TiNb2Sn (space group Ama2) was studied in DFT (PBE), where its unit cell volume equals 297.1 Å³ and its number of atoms in the cell equals 16.

Within DFT (r2SCAN), MoTcP2 (space group P-6m2) is found to have a unit-cell volume of 56.64 Å³ and a number of atoms in the cell of 4.

Y2SSe2 (space group Immm) was studied in DFT (PBEsol), where its unit cell volume (Z = 2) equals 268.5 Å³ and its volume per atom equals 26.85 Å³.

Within DFT (PBEsol), LiInSSe (space group I212121) is found to have a cell volume of 384.0 Å³ and a number of atoms in the cell of 16.